| crystal | symmetry | functional | M_tot per f.u. [Bohr magnetons] |
|---|---|---|---|
| BaNi2P4 | Immm, orthorhombic | DFT-r2SCAN | 0.00 |
| Eu2AgGa10Si2 | P4/nbm, tetragonal | PBE+U | 0.00 |